DFT results

trigonal Nb3VC2P2 in P3m1, No. 156 was studied in DFT (r2SCAN), where its ε_2^inter(3 eV) equals 15 and its ε_2^inter(5 eV) equals 11.

orthorhombic Li21Pd16H21 in Pmmm, No. 47 was studied in DFT (r2SCAN), where its area-weighted mean surface energy from the Wulff construction equals 0.28 J/m2, its fraction of the Wulff shape covered by the predominant {hkl} family equals 72 %, its ECS flatness equals 5.11, its elongation of the crystal's equilibrium form equals 1.06, its Wulff shape sphericity Ψ equals 0.58 and its E_f of a 5 nm nanoparticle equals -0.358 eV atom⁻¹.

Within DFT (r2SCAN), tetragonal Fe3Co5 in P4/mmm, No. 123 is found to have a fractional change in magnetic moment per fractional change in volume of 0.42 and a modulus of hydrostatic compression of 197 GPa.

Within r2SCAN+rVV10, orthorhombic As2Te5 in Fdd2, No. 43 is found to have a mass density of 5.15 g cm⁻³, a decomposition energy (negative if stable) of 113 meV per atom and a cohesive energy per atom of 2.55 eV atom⁻¹.

CaNi2O3(O2) in Pmmn was studied in r2SCAN+U, where its calcium phonon band centre equals 208 1/cm, its nickel phonon band centre equals 288 1/cm and its oxygen phonon band centre equals 439 1/cm.

Within DFT (r2SCAN), Ba7Au2In2 in Cmmm is found to have a net magnetization of 0.04 μB/atom.

tetragonal UPt2In in I4/mmm, No. 139 (ε_biax = +2% in the (001) plane) was studied in hybrid DFT (HSE06), where its net magnetization equals 0.00 μB/atom.

Within HSE12, orthorhombic Sc2ZrTe4 in Cmmm, No. 65 is found to have a cell volume per atom of 27.6 Å³ per atom.

Within DFT-PBEsol, rhombohedral ordered In0.125Ga0.5Al0.375N in R3m, No. 160 (remark: doubtful) is found to have an average ε_∞ of 5.829, an average lattice thermal conductivity at 300 K of 72.50 W/m·K, an in-plane (⊥ c) lattice thermal conductivity at 300 K of 94.84 W/m·K, a c-axis κ_lat at 300 K of 27.82 W/m·K, an average lattice thermal conductivity of the isotopically pure crystal at 300 K of 78.60 W/m·K and a directionally averaged long-wavelength refractive index of 2.414.

Within Boltzmann equation in PET-MAD, on a structure that the potential relaxed and DFT didn't, triclinic CuBeSi3As5 in P1, No. 1 (temperature: 300) is found to have an orientationally averaged κ_ph at T = 300 K from the BTE with MLIP force constants of 23.50 W/m·K, a κ_L along the highest-κ_L direction (BTE, MLIP, 300 K) of 24.57 W/m·K, a κ_L along the lowest-κ direction at 300 K (MLIP, BTE) of 22.82 W/m·K, a κ_ph anisotropy ratio (max/min, 300 K, MLFF + BTE) of 1.08, an isotopically pure mean κ_L at 300 K (MLIP, BTE) of 23.68 W/m·K and an average phonon linewidth as a percentage of frequency at 300 K from a BTE calculation with a machine learning potential (MLP) of 0.57 %.

Within DFT (r2SCAN), triclinic Y2TiN2 in P1, No. 1 is found to have a formation energy of -1.55 eV atom⁻¹.

Within r2SCAN+rVV10, NbI2Cl5 in I4mm is found to have a Nb–Cl nearest-neighbor distance of 2.24 Å and a shortest I–I distance of 2.90 Å.

monoclinic Ba3Ga2Sb4 in C2/m, No. 12 was studied in r2SCAN+rVV10, where its zz component of the Ga electric-field-gradient tensor in its principal axis system equals -2.98 ×10²¹ V/m², its η_Q(Ga) equals 0.00, its magnitude of the Ga quadrupole coupling constant equals 12.3 MHz and its highest-frequency Ga NQR line equals 6.16 MHz.

Within DFT (r2SCAN), IrCuGa3 in C2/m is found to have a reflectivity for light of wavelength 450 nm of 47 %, a reflectivity for light of wavelength 550 nm of 47 %, a reflectivity for light of wavelength 633 nm of 50 % and a reflectivity for light of wavelength 650 nm of 49 %.

monoclinic Na3Bi2ScTe6 in C2/m, No. 12 was studied in r2SCAN shifted to the HSE06 gap + SOC, where its RI at 589 nm (along b) equals 4.10, its n(589 nm) nearly ⊥ ab equals 3.61 and its principal refractive index at 589 nm (6° from a) equals 4.32.

Within HSE06 + SOC, hole-type charge carriers in hexagonal perovskite rubidium magnesium hydride is found to have a Seebeck coefficient (1e+18 cm⁻³ doping, 300 K) of 577 μV/K, a Seebeck coefficient (1e+19 cm⁻³ doping, 300 K) of 379 μV/K, a Seebeck coefficient (1e+20 cm⁻³ doping, 300 K) of 189 μV/K and a Seebeck coefficient (1e+21 cm⁻³ doping, 300 K) of 60 μV/K.